First-principles data

vdW-DF2 gives orthorhombic CsGdZnTe<sub>3</sub> (space group Cmcm, #63) a site-resolved spin magnetic moment of Gd of 6.88 Bohr magnetons.